* HfPtAl (P-62c, No. 190): r2SCAN meta-GGA reflectance (λ = 450 nm) 53 %, reflectance (λ = 550 nm) 54 %, reflectance (λ = 633 nm) 56 %, reflectance (λ = 650 nm) 56 %
* rhombohedral Ba3W2O9(11-23) on SiC(110) (F-43m): r²SCAN+rVV10 ideal work of separation (W_sep) 1.52 J m⁻², minimum interfacial distance 1.68 Å, interface dipole (ID) -2.22 eV
* Sc4SnSe3 (I4/mmm, No. 139): r2SCAN meta-GGA elastic constant C11 187 GPa, elastic constant C12 25.8 GPa, elastic constant C13 26.8 GPa, elastic constant C33 182 GPa, elastic constant C44 35.3 GPa, elastic constant C66 34.8 GPa
* Mg2AuSn (P4/mmm): r2SCAN meta-GGA dip position in the reflection spectrum 500 nm, reflectivity at the dip 67 %
* ordered In0.8Ga0.2N (I-4, No. 82): GGA-PBEsol (remark: without LO-TO splitting) ω_max(Γ) 599 cm-1
* VAlB (Cmcm, No. 63): r²SCAN+SOC magnetocrystalline anisotropy constant 0.049 MJ/m³, magnetic anisotropy energy (MAE) 0.0099 meV per magnetic atom, spin contribution to the magnetization 0.08 T
* amorphous Mo3Si2: r2SCAN meta-GGA (remark: a learned potential made the glass) volumetric mass density 7.78 g cm⁻³
* BeZnTe2 (Pmc2_1, No. 26): GGA-PBEsol direction-averaged hole mass mh (harmonic mean) 0.322 m₀, Hill shear modulus 30.69 GPa, VRH-averaged elastic modulus E 77.60 GPa, VRH Poisson's ratio 0.264, polycrystalline P-wave velocity 4.168 km/s, transverse wave speed cT in a polycrystalline solid 2.360 km/s